First-principles data

compound	space group	system	theory	remark	result
tetragonal Ru-Ni-Sn compound Ru2NiSn	P4/mmm	-	HSE06 hybrid DFT	-	density of states within about 0.2 eV of the Fermi energy 0.495 states/eV per atom; Fermi velocity averaged over the Fermi surface 3.865 10⁵ m/s
tetragonal Ba-Sr-Zn compound Ba2SrZn	P4/mmm	-	r2SCAN meta-GGA	-	K_0 14 GPa
beta-PbO2	P42/mnm	-	HSE06 + SOC	-	conductivity-to-relaxation-time ratio (undoped, a direction, 300 K) 0.71 ×10¹⁸ per Ω m s; conductivity-to-relaxation-time ratio (undoped, a direction, 600 K) 3.0 ×10¹⁸ per Ω m s; conductivity-to-relaxation-time ratio (undoped, a direction, 900 K) 6.1 ×10¹⁸ per Ω m s; undoped electrical conductivity over relaxation time along the c axis at 300 K 0.85 ×10¹⁸ per Ω m s; undoped electrical conductivity over relaxation time along the c axis at 600 K 3.7 ×10¹⁸ per Ω m s; undoped electrical conductivity over relaxation time along the c axis at 900 K 7.5 ×10¹⁸ per Ω m s
tetragonal Y2ScCBi	P4/mmm	-	r2SCAN meta-GGA	-	ε″ (interband, 3 eV) 9.7; ε″ (interband, 5 eV) 7.6
alpha-Tl4CrI6	-	-	r2SCAN+U+rVV10	-	total magnetic moment per atom 0.36 μ_B/atom
FeOF	Pmn21	-	r2SCAN+U	-	root-mean-square displacement of Fe along one axis at 298 K 0.069 angstrom; root-mean-square displacement of O along one axis at 298 K 0.080 angstrom; root-mean-square displacement of F along one axis at 298 K 0.094 angstrom
orthorhombic silver copper vanadium oxide (AgCuVO4)	Pnma	-	r2SCAN+U	-	Ag 4d orbital occupancy per atom 9.9; centroid of the occupied Ag 4d PDOS (E_VBM = 0) -1.59 eV; Cu 3d orbital occupancy per atom 9.2; centroid of the occupied Cu 3d PDOS (E_VBM = 0) -3.88 eV; V 3d orbital occupancy per atom 3.0; centroid of the occupied V 3d PDOS (E_VBM = 0) -3.98 eV
orthorhombic La-Ni-Ir compound La2Ni5Ir5	Pmmm	-	r2SCAN meta-GGA	-	C11 343 GPa; C12 146 GPa; C13 125 GPa; C22 322 GPa; C23 155 GPa; C33 300 GPa
rhombohedral Y2C(10-14) on orthorhombic AlGaN2(010) [wurtzite (10-10)]	-	-	r2SCAN+rVV10	-	shortest interatomic distance across the interface 2.04 angstrom; interfacial dipole -1.29 eV
monoclinic Na3Ti2Si2O8(PO4)	Cc	-	r2SCAN+rVV10	-	ΔE_f -2.88 eV per atom
cubic barium zinc molybdenum oxide (Ba2ZnMoO6)	Fm-3m	at a temperature of 300 K	r2SCAN meta-GGA	-	median free path of the heat carriers 10 nm; median group speed of heat-conducting phonon modes 2.8 km s⁻¹; median relaxation time of heat-carrying phonons 4.3 ps
hexagonal Ba-Rh compound Ba5Rh3	P6_3/mcm	-	r2SCAN meta-GGA	-	C_abs/V of a small sphere in water (400–700 nm) 20 μm²/μm³; C_abs/V of a small sphere in water (700–1350 nm) 4.6 μm²/μm³
tetragonal tantalum niobium chromium nitride (Ta2Nb2CrN5)	I4mm	(110) surface plane, 8.6 Å thick	BEEF-vdW	not the ground state; doubtful: it includes the strain energy of another functional's geometry	γ_surf 1.21 J/m2
monoclinic yttrium iridium silicide (Y3IrSi3)	C2/m	-	r2SCAN meta-GGA	-	K_0 108 GPa
K2BiPuO6	Fm-3m	-	r2SCAN meta-GGA	-	conduction-band density-of-states effective mass 14 mₑ; effective density of states in the conduction band at 300 K 1.3e+21 cm^-3; gap to the next-higher conduction band in the same spin channel 0.00 eV; hole mass 1.8 mₑ; valence band DOS mass 1.9 mₑ; N_v at 300 K 6.7e+19 cm^-3
cubic Mn-W-Al compound Mn2WAl	Fm-3m	-	r2SCAN meta-GGA	-	density of states at the Fermi level with spin-orbit coupling 0.39 per eV per atom; E_coh with spin-orbit coupling 4.48 eV per atom